{"formula": "BaCuSeF", "sg": "P4/nmm", "xc": "BLYP", "volume of the unit cell [Å³]": 177.9, "number of formula units Z": 2, "volume per atom [Å³]": 22.24}
{"formula": "CdZnSeTe", "sg": "P3m1", "xc": "GGA-PBEsol", "volume of the unit cell (4 atoms) [Å³]": 112.5}
{"formula": "rhombohedral tin selenide (Sn5Se6)", "sg": "R-3m, #166", "xc": "optB86b-vdW", "volume of the unit cell (hexagonal axes, Z = 3) [Å³]": 883.7, "volume per atom [Å³]": 26.78}
{"formula": "orthorhombic SrGeOTeSe", "sg": "P2_12_12_1, #19", "xc": "HSE06+D3", "volume of the unit cell (Z = 4) [Å³]": 480.6, "volume per atom [Å³]": 24.03}
{"formula": "Cr2O3F", "sg": "Pc", "xc": "r2SCAN+U", "volume of the unit cell (12 atoms) [Å³]": 118.1}
{"formula": "trigonal NbPt4S6Se4", "sg": "P3m1, #156", "xc": "rev-vdW-DF2", "volume of the unit cell [Å³]": 295.2, "number of atoms in the cell": 15}
{"formula": "monoclinic indium gallium aluminum antimonide (InGaAl2Sb4)", "sg": "Cm, #8", "xc": "SCAN", "volume of the unit cell [Å³]": 482.2, "number of formula units Z": 2}
{"formula": "monoclinic GeCSn6", "sg": "Cm, #8", "xc": "PET-OMat-S (machine-learned potential)", "volume of the unit cell (16 atoms) [Å³]": 468.8}
{"formula": "α-SnS", "xc": "DFT-LDA", "remark": "doubtful: it relaxed to a cell whose proportions differ from the given one's by over 8%", "volume of the unit cell [Å³]": 183.5, "number of formula units Z": 4}
{"formula": "trigonal yttrium gallium aluminum phosphide (YGa4AlP6)", "sg": "P3m1, #156", "xc": "GGA-PBEsol", "volume of the unit cell [Å³]": 259.7, "number of atoms in the cell": 12}
{"formula": "MgHf2Mo", "sg": "P4/mmm", "xc": "r²SCAN", "volume of the unit cell [Å³]": 81.00, "number of formula units Z": 1}
{"formula": "TiNiSn", "sg": "Amm2", "xc": "SevenNet-l3i5 (machine-learned potential)", "volume of the unit cell [Å³]": 412.7, "number of atoms in the cell": 24, "volume per atom [Å³]": 17.20}